{"formula": "GeTaS4", "sg": "P3m1", "xc": "r2SCAN+rVV10", "remark": "the magnetic order is undecided", "net magnetic moment [μB per formula unit]": 0.70}
{"formula": "Au1 La2 Sb4", "sg": "P-4m2", "xc": "r2SCAN+rVV10", "net magnetic moment [μB per formula unit]": 0.00}
{"formula": "beta-manganese monoboride", "xc": "r2SCAN-L", "net magnetic moment [μB per formula unit]": 1.97}
{"formula": "Cr1 N3 Nb3", "sg": "Immm", "xc": "HSE06 hybrid DFT", "remark": "another spin order may be lower", "net magnetic moment [μB per formula unit]": 1.67}
{"formula": "Ba2 Ir3 O10", "sg": "C2/m", "xc": "r2SCAN meta-GGA", "net magnetic moment [μB per formula unit]": 0.00}
{"formula": "Cu2FeSiS4", "sg": "Pmn21", "xc": "r2SCAN meta-GGA", "net magnetic moment [μB per formula unit]": 0.00}
{"formula": "BaZnTi2N4", "sg": "R-3m", "xc": "r2SCAN meta-GGA", "net magnetic moment [μB per formula unit]": 0.00}
{"formula": "Cu2 Ni6 Zn1", "sg": "Fmmm", "xc": "LDA+SOC", "remark": "another spin order may be lower", "net magnetic moment [μB per formula unit]": 1.63}